Task: estimate the r2SCAN result for CuIr$_2$Ta$_9$(10$\bar{1}$4) (No. 165).
Answer: specific surface energy 2.89 J/m²

Task: estimate the r2SCAN result for GaZnON (No. 29) (temp. 300 K).
Answer: phonon thermal conductivity 42 W m-1 K-1, isotope-pure lattice thermal conductivity (LTC) 44 W m-1 K-1, phonon thermal conductivity κ$_{ph}$ in grains of size 100 nm 15 W m-1 K-1, lattice contribution to the thermal diffusivity 16 mm²/s, constant-volume heat capacity 2.69 MJ/(m³ K) and heat-capacity-weighted anharmonic phonon linewidth as a percentage of frequency 0.77

Task: estimate the PBEsol result for chalcopyrite GaAgS$_2$.
Answer: enthalpy of formation -0.52 eV atom⁻¹
Experimentally, it has a formation enthalpy of -302.8 kJ/mol (298 K, EMF).

Q: What does rev-vdW-DF2 give for CsMgRbF$_4$ (No. 107)?
A: The electron effective mass is 0.45 mₑ.

Task: estimate the r2SCAN result for the (10-10) surface of BaGdZn3GaO7 (P63mc) (ending in half a plane of O over BaGdZn).
Answer: energy of occupied surface states above the valence band maximum 0.72 eV, energy of the lowest unoccupied surface state below the CBM 0.25 eV and azimuthally averaged tensile surface stress 0.2 N/m

Task: estimate the r2SCAN result for MnSmSbO (No. 129) (temp. 300 K).
Answer: 50% thermal conductivity accumulation frequency at 100 nm grain size 75 cm⁻¹ and 90% thermal conductivity accumulation frequency at 100 nm grain size 348 cm⁻¹

Q: What does r2SCAN give for AgPt$_6$KB$_2$ (No. 191)?
A: The EFG asymmetry (B) is 0.00.

Q: What does r²SCAN+rVV10 give for Na3BaEu2BiSb2 (Amm2)?
A: The enthalpy of formation is -0.97 eV atom⁻¹.

Q: What does HSE06 with spin–orbit coupling give for holes in Pb3Ga3Ge2SbO14 (P321)?
A: The Seebeck coefficient α for a doping density of 1e+18/cm³ at room temperature is 602 uV/K, the Seebeck coefficient α for a doping density of 1e+19/cm³ at room temperature is 405 uV/K, the Seebeck coefficient α for a doping density of 1e+20/cm³ at room temperature is 215 uV/K and the Seebeck coefficient α for a doping density of 1e+21/cm³ at room temperature is 62 uV/K.

Task: estimate the HSE06 result for Re at the W position next to O at the Se position in 2H-WSe$_2$ (remark: the donor level of Re_W is probably too deep).
Answer: binding energy E$_b$ ((O$_{Se}$-Re$_{W}$)$^{•}$ from O$_{Se}^{×}$ + Re$_{W}^{•}$, positive means attraction) -0.28 eV, binding energy E$_b$ ((O$_{Se}$-Re$_{W}$)$^{×}$ from O$_{Se}^{×}$ + Re$_{W}^{×}$, positive means attraction) -0.13 eV and binding energy E$_b$ ((O$_{Se}$-Re$_{W}$)′ from O$_{Se}^{×}$ + Re$_{W}$′, positive means attraction) -0.15 eV

Q: What does r2SCAN give for GaRu$_4$Ti$_5$ (No. 123)?
A: The enthalpy of formation is -0.74 eV atom⁻¹.

Q: What does r2SCAN give for Rb$_3$HTe$_2$O$_8$ (No. 12)?
A: The enthalpy of formation is -1.35 eV atom⁻¹.

Task: estimate the r²SCAN+rVV10 shifted to the HSE06 gap result for C$_2$H$_{20}$CdN$_6$O$_{12}$S$_2$ (No. 2).
Answer: refractive index at 589 nm for light polarized almost perpendicular to the bc plane 1.54, RI at 589 nm (22° from the c axis) 1.62 and RI at 589 nm (vibration direction 20° from b) 1.64

Task: estimate the r²SCAN+rVV10 result for Pu$_2$ScBr$_6$ (No. 12).
Answer: theoretical direct gap E$_g$^dir 0.17 eV and theoretical fundamental gap including spin–orbit effects 0.09 eV

Q: What does HSE06 give for CuYOS (No. 59)?
A: The theoretical direct gap E$_g$^dir is 2.52 eV and the theoretical fundamental gap including spin–orbit effects is 2.51 eV.

Q: What does HSE06 with spin-orbit coupling give for ZrBiYPbO$_6$ (No. 13)?
A: The CBM spin splitting (HSE06) is 0.000 meV, the HSE06+SOC band gap is 2.79 eV, the VBM spin splitting (HSE06) is 0.000 meV, the linear-in-k spin-splitting parameter of the valence band edge from HSE06 is 0.00 eV Å, the HSE06 k-linear spin-splitting coefficient at the CBM is 0.00 eV Å and the direct–fundamental bandgap difference ΔE$_g$ in HSE06 with SOC is 0.12 eV.

Q: What does r²SCAN+rVV10 give for C2H12O4S (P21/c)?
A: The electron occupation of the 3p subshell per sulfur atom is 2.7 and the centroid of the occupied S 3p PDOS (E$_{VBM}$ = 0) is -4.23 eV.

Q: What does r2SCAN give for a neutral missing Mg atom in AgMgF$_4$ (No. 14) (24 atoms/cell) (remark: doubtful: the average over energy may be far from the value at the Fermi level itself, and can even change the other way)?
A: The mean density of states in a window of roughly ±0.4 eV centred on E$_F$ is 0.328 states/eV per atom.

Task: estimate the r²SCAN with HSE06 band edges result for interstitial H in La2Pd2O5 (P42/m).
Answer: number of unpaired electrons in the +1 charge state 0.00 and number of unpaired electrons in the -1 charge state 2

Q: What does r²SCAN+U give for CsPb2CeCl8 (P2/m)?
A: The electron effective mass is 18.00 mₑ.

Q: What does rev-vdW-DF2 give for Bi at the Te position (next to 3 Mn and 1 Pd) in PdMnTe$_2$ (No. 160) (1/14 substitution)?
A: The mean density of states in a window of roughly ±0.4 eV centred on E$_F$ is 0.531 states/eV per atom, the spin polarization near the Fermi level is 18.40 %, the total spin magnetic moment of the cell is 24.12 Bohr magnetons and the maximum local spin moment is 3.600 Bohr magnetons.

Q: What does r²SCAN+SOC give for GaPdMo (No. 187)?
A: The mean density of states in a window of roughly ±0.2 eV centred on E$_F$ is 1.182 states/eV per atom and the average Fermi velocity is 2.459 10⁵ m/s.

Q: What does r2SCAN give for Ga$_2$Zn$_4$Mg (No. 2)?
A: The elastic shear modulus is 21.3 GPa, the Young modulus is 57.1 GPa, the lateral contraction ratio ν is 0.34, the D$_{calc}$ is 6.14 g/cc, the bulk modulus under hydrostatic loading is 54.6 GPa and the A^U is 3.1.

Q: What does HSE06 give for a neutral missing Cr atom in Ti$_3$CrC$_2$N$_2$ (No. 99) (32 atoms/cell)?
A: The mean density of states in a window of roughly ±0.4 eV centred on E$_F$ is 0.090 states/eV per atom, the spin polarization near the Fermi level is -27.66 %, the total spin magnetic moment of the cell is 2.636 Bohr magnetons and the maximum local spin moment is 2.432 Bohr magnetons.